Simulation summary

* tetragonal zircon BiVO4, F_O: r2SCAN with HSE06 band edges (remark: further charges may be stable) (0/1+) donor level above the valence band 2.76 eV, (0/1+) donor level below the conduction band 0.98 eV
* monoclinic ZrO2 in P21/c, C_O-Ti_Zr associate: r²SCAN (remark: the host may rearrange around C_O–Ti_Zr(+6); C_O–Ti_Zr(+6) may not be converged) (4+/6+) transition level above the valence band 1.55 eV
* zinc-blende CdTe in F-43m, Ga_Cd-H_i associate: HSE06 (0/2+) transition level above the valence band 0.62 eV, (0/2+) transition level below the conduction band 0.90 eV
* orthorhombic Y2TiO5, F_O, 4c (0.49, 0.25, 0.11): r2SCAN with HSE06 band edges (remark: further charges may be stable) (0/1+) donor level above the valence band 4.31 eV, (0/1+) donor level below the conduction band 0.88 eV
* RbGe3As3 in Pnma, C_As, 4c (0.04, 0.25, 0.87): HSE06 (1-/0) acceptor level above the valence band 0.06 eV, (1-/0) acceptor level below the conduction band 1.16 eV
* perovskite LaYO3, O_i: HSE06 (remark: further charges may be stable) (2-/0) transition level above the valence band 2.26 eV, (2-/0) transition level below the conduction band 4.07 eV
* ferroelectric orthorhombic HfO2, N_O-Si_Hf associate: PBE0 (remark: some electrons of N_O–Si_Hf(-2) may be the host's own; some electrons of N_O–Si_Hf(-3) may be the host's own) (3-/2-) triple acceptor level above the valence band 5.82 eV
* zinc-blende ZnO, S_O: DD-RSH-CAM (0/2+) transition level above the valence band 0.94 eV, (0/2+) transition level below the conduction band 2.78 eV
* sinoite (Si2N2O), C_N-N_O associate: PBE0 (1+/2+) double donor level above the valence band 0.59 eV, (0/1+) donor level above the valence band 1.23 eV, (1-/0) acceptor level above the valence band 2.64 eV, (2-/1-) double acceptor level above the valence band 3.83 eV
* tetragonal BaTiO3, P_O, 1b (0.5, 0.5, 0.04): HSE06 (remark: further charges may be stable; By its imaginary polar vibration the perfect crystal would distort at 0 K, and these numbers are for the undistorted form) (1-/3+) transition level above the valence band 2.58 eV, (1-/3+) transition level below the conduction band 0.77 eV
* Sr2Bi2O2S3 in C2/m, V_Sr: r2SCAN with HSE06 band edges (2-/4+) transition level above the valence band 0.66 eV, (2-/4+) transition level below the conduction band 1.41 eV
* LiHo3Ge2O8F2 in C2/c, F_O, frac. coords [0.23, 0.41, 0.67], Wyckoff symbol 8f: HSE06 (remark: 4f levels left out) (1-/1+) transition level above the valence band 4.39 eV, (1-/1+) transition level below the conduction band 1.78 eV